Compound & Space group & Method & Remark & Result \\
\hline
ZnGaAlF6 & P312 & r2SCAN shifted to the HSE06 gap & - & onset of direct absorption at 1 per μm 5.74 eV; calculated onset above band gap 0.20 eV; onset of direct absorption at 10 per μm 5.89 eV; direct absorption at 589 nm 0.00 per μm; efficiency of an ideal solar cell 0.5 μm thick by direct absorption 0.0 % \\
FrTlCuF6 & Imma & r2SCAN shifted to the HSE06 gap & - & onset of direct absorption at 1 per μm 3.41 eV; calculated onset above band gap 0.31 eV; onset of direct absorption at 10 per μm 3.53 eV; direct absorption at 589 nm 0.00 per μm; efficiency of an ideal solar cell 0.5 μm thick by direct absorption 1.4 % \\
NaZnInF4 & P21/m & r2SCAN shifted to the HSE06 gap & - & onset of direct absorption at 1 per μm 4.59 eV; calculated onset above band gap 0.21 eV; onset of direct absorption at 10 per μm 4.93 eV; direct absorption at 589 nm 0.00 per μm; efficiency of an ideal solar cell 0.5 μm thick by direct absorption 0.0 % \\
Mn(OH)Br & P63mc & r2SCAN+U+rVV10 shifted to the HSE06 gap & - & onset of direct absorption at 1 per μm 4.37 eV; calculated onset above band gap 0.72 eV; onset of direct absorption at 10 per μm 5.75 eV; direct absorption at 589 nm 0.00 per μm; efficiency of an ideal solar cell 0.5 μm thick by direct absorption 0.0 % \\
SrMg(CO3)2 & R-3 & r2SCAN shifted to the HSE06 gap & - & onset of direct absorption at 1 per μm 7.55 eV; calculated onset above band gap 0.49 eV; onset of direct absorption at 10 per μm 7.75 eV; direct absorption at 589 nm 0.00 per μm; efficiency of an ideal solar cell 0.5 μm thick by direct absorption 0.0 % \\
CaTiF6 & R-3 & r2SCAN shifted to the HSE06 gap & - & onset of direct absorption at 1 per μm 7.25 eV; calculated onset above band gap 0.09 eV; onset of direct absorption at 10 per μm 7.59 eV; direct absorption at 589 nm 0.00 per μm; efficiency of an ideal solar cell 0.5 μm thick by direct absorption 0.0 % \\
Sr6Bi2Ga12O27 & R3 & r2SCAN shifted to the HSE06 gap & - & onset of direct absorption at 1 per μm 4.81 eV; calculated onset above band gap 0.36 eV; onset of direct absorption at 10 per μm 4.88 eV; direct absorption at 589 nm 0.00 per μm; efficiency of an ideal solar cell 0.5 μm thick by direct absorption 0.0 % \\
Na5SrCl7 & Cmcm & r2SCAN shifted to the HSE06 gap & - & onset of direct absorption at 1 per μm 6.57 eV; calculated onset above band gap 0.08 eV; onset of direct absorption at 10 per μm 7.20 eV; direct absorption at 589 nm 0.00 per μm; efficiency of an ideal solar cell 0.5 μm thick by direct absorption 0.0 % \\
Na8Ti5O14 & P-1 & r2SCAN shifted to the HSE06 gap & - & onset of direct absorption at 1 per μm 5.35 eV; calculated onset above band gap 0.02 eV; onset of direct absorption at 10 per μm 5.38 eV; direct absorption at 589 nm 0.00 per μm; efficiency of an ideal solar cell 0.5 μm thick by direct absorption 0.0 % \\
MgCoP2O7 & P21/c & r2SCAN+U shifted to the HSE06 gap & - & onset of direct absorption at 1 per μm 5.02 eV; calculated onset above band gap 0.10 eV; onset of direct absorption at 10 per μm 7.15 eV; direct absorption at 589 nm 0.00 per μm; efficiency of an ideal solar cell 0.5 μm thick by direct absorption 0.0 % \\
BaCl2·2H2O & P21/c & r2SCAN shifted to the HSE06 gap & - & onset of direct absorption at 1 per μm 6.90 eV; calculated onset above band gap 0.06 eV; onset of direct absorption at 10 per μm 7.66 eV; direct absorption at 589 nm 0.00 per μm; efficiency of an ideal solar cell 0.5 μm thick by direct absorption 0.0 % \\
Cs2ZnH4 & Pnma & r2SCAN shifted to the HSE06 gap & - & onset of direct absorption at 1 per μm 5.03 eV; calculated onset above band gap 0.07 eV; onset of direct absorption at 10 per μm 5.22 eV; direct absorption at 589 nm 0.00 per μm; efficiency of an ideal solar cell 0.5 μm thick by direct absorption 0.0 % \\
FeSeCl7 & P1 & r2SCAN+U+rVV10 shifted to the HSE06 gap & - & onset of direct absorption at 1 per μm 3.53 eV; calculated onset above band gap 0.08 eV; onset of direct absorption at 10 per μm 3.74 eV; direct absorption at 589 nm 0.00 per μm; efficiency of an ideal solar cell 0.5 μm thick by direct absorption 1.2 % \\
Y4Bi2S9 & P-3c1 & r2SCAN+rVV10 shifted to the HSE06 gap & - & onset of direct absorption at 1 per μm 3.16 eV; calculated onset above band gap 0.29 eV; onset of direct absorption at 10 per μm 3.23 eV; direct absorption at 589 nm 0.00 per μm; efficiency of an ideal solar cell 0.5 μm thick by direct absorption 3.0 % \\
Pr2NF3 & C2/m & r2SCAN shifted to the HSE06 gap & 4f levels left out & onset of direct absorption at 1 per μm 4.58 eV; calculated onset above band gap 0.62 eV; onset of direct absorption at 10 per μm 4.84 eV; direct absorption at 589 nm 0.00 per μm; efficiency of an ideal solar cell 0.5 μm thick by direct absorption 0.0 % \\
PmCl2F & R3m & r2SCAN+rVV10 shifted to the HSE06 gap & 4f levels left out & onset of direct absorption at 1 per μm 6.21 eV; calculated onset above band gap 0.58 eV; onset of direct absorption at 10 per μm 6.99 eV; direct absorption at 589 nm 0.00 per μm; efficiency of an ideal solar cell 0.5 μm thick by direct absorption 0.0 % \\
Ca3Tm2UN6 & C2/m & r2SCAN shifted to the HSE06 gap & 4f levels left out & onset of direct absorption at 1 per μm 2.86 eV; calculated onset above band gap 0.06 eV; onset of direct absorption at 10 per μm 3.04 eV; direct absorption at 589 nm 0.00 per μm; efficiency of an ideal solar cell 0.5 μm thick by direct absorption 6.0 % \\
Cs3VS4 & Pnma & r2SCAN+rVV10 shifted to the HSE06 gap & - & onset of direct absorption at 1 per μm 2.96 eV; calculated onset above band gap 0.08 eV; onset of direct absorption at 10 per μm 3.07 eV; direct absorption at 589 nm 0.00 per μm; efficiency of an ideal solar cell 0.5 μm thick by direct absorption 5.0 % \\
K3Y3TcO8 & R-3m & r2SCAN shifted to the HSE06 gap & - & onset of direct absorption at 1 per μm 3.74 eV; calculated onset above band gap 0.29 eV; direct absorption at 589 nm 0.00 per μm; efficiency of an ideal solar cell 0.5 μm thick by direct absorption 0.4 % \\
C16H14CdN4O2Se2 & P21/c & r2SCAN+rVV10 shifted to the HSE06 gap & - & onset of direct absorption at 1 per μm 3.59 eV; calculated onset above band gap 0.16 eV; onset of direct absorption at 10 per μm 4.91 eV; direct absorption at 589 nm 0.00 per μm; efficiency of an ideal solar cell 0.5 μm thick by direct absorption 0.9 % \\
InTa3(PO4)6 & Pc & r2SCAN shifted to the HSE06 gap & - & onset of direct absorption at 1 per μm 5.53 eV; calculated onset above band gap 0.06 eV; onset of direct absorption at 10 per μm 5.65 eV; direct absorption at 589 nm 0.00 per μm; efficiency of an ideal solar cell 0.5 μm thick by direct absorption 0.0 % \\
CsPrCr2O8 & P-3m1 & r2SCAN shifted to the HSE06 gap & 4f levels left out & onset of direct absorption at 1 per μm 4.18 eV; calculated onset above band gap 0.08 eV; onset of direct absorption at 10 per μm 4.26 eV; direct absorption at 589 nm 0.00 per μm; efficiency of an ideal solar cell 0.5 μm thick by direct absorption 0.0 % \\
C10H10Cl2CoN2O2 & C2/c & r2SCAN+rVV10 shifted to the HSE06 gap & - & onset of direct absorption at 1 per μm 4.03 eV; calculated onset above band gap 0.01 eV; onset of direct absorption at 10 per μm 4.16 eV; direct absorption at 589 nm 0.00 per μm; efficiency of an ideal solar cell 0.5 μm thick by direct absorption 0.0 % \\
Li2CdZrF8 & I-4 & r2SCAN shifted to the HSE06 gap & - & onset of direct absorption at 1 per μm 8.29 eV; calculated onset above band gap 0.03 eV; onset of direct absorption at 10 per μm 8.65 eV; direct absorption at 589 nm 0.00 per μm; efficiency of an ideal solar cell 0.5 μm thick by direct absorption 0.0 % \\
RbK2TeF & P4/mmm & r2SCAN+rVV10 shifted to the HSE06 gap & - & onset of direct absorption at 1 per μm 3.31 eV; calculated onset above band gap 0.07 eV; onset of direct absorption at 10 per μm 3.91 eV; direct absorption at 589 nm 0.00 per μm; efficiency of an ideal solar cell 0.5 μm thick by direct absorption 2.2 % \\
BaBiO2F & P21/m & r2SCAN shifted to the HSE06 gap & - & onset of direct absorption at 1 per μm 4.31 eV; calculated onset above band gap 0.37 eV; onset of direct absorption at 10 per μm 4.51 eV; direct absorption at 589 nm 0.00 per μm; efficiency of an ideal solar cell 0.5 μm thick by direct absorption 0.0 % \\
C8H2Br4S2 & C2/c & r2SCAN+rVV10 shifted to the HSE06 gap & - & onset of direct absorption at 1 per μm 3.44 eV; calculated onset above band gap 0.15 eV; onset of direct absorption at 10 per μm 3.46 eV; direct absorption at 589 nm 0.00 per μm; efficiency of an ideal solar cell 0.5 μm thick by direct absorption 1.4 % \\
BiGaSnO5 & C2/c & r2SCAN shifted to the HSE06 gap+SOC & - & onset of direct absorption at 1 per μm 3.32 eV; calculated onset above band gap 0.55 eV; onset of direct absorption at 10 per μm 3.64 eV; direct absorption at 589 nm 0.00 per μm; efficiency of an ideal solar cell 0.5 μm thick by direct absorption 2.6 % \\
CaAtCl & C2/m & r2SCAN shifted to the HSE06 gap+SOC & - & onset of direct absorption at 1 per μm 3.99 eV; calculated onset above band gap 0.23 eV; onset of direct absorption at 10 per μm 4.40 eV; direct absorption at 589 nm 0.00 per μm; efficiency of an ideal solar cell 0.5 μm thick by direct absorption 0.0 % \\
Ba3La7Cr7Ti3O30 & P1 & r2SCAN+U shifted to the HSE06 gap & - & onset of direct absorption at 1 per μm 3.53 eV; calculated onset above band gap 0.19 eV; onset of direct absorption at 10 per μm 4.05 eV; direct absorption at 589 nm 0.00 per μm; efficiency of an ideal solar cell 0.5 μm thick by direct absorption 1.3 % \\
CsLiZn2H6 & C2/c & r2SCAN shifted to the HSE06 gap & - & onset of direct absorption at 1 per μm 5.05 eV; calculated onset above band gap 0.45 eV; onset of direct absorption at 10 per μm 5.46 eV; direct absorption at 589 nm 0.00 per μm; efficiency of an ideal solar cell 0.5 μm thick by direct absorption 0.0 % \\
KNBr & C2/m & r2SCAN+rVV10 shifted to the HSE06 gap & - & onset of direct absorption at 1 per μm 5.48 eV; calculated onset above band gap 0.12 eV; onset of direct absorption at 10 per μm 5.62 eV; direct absorption at 589 nm 0.00 per μm; efficiency of an ideal solar cell 0.5 μm thick by direct absorption 0.0 % \\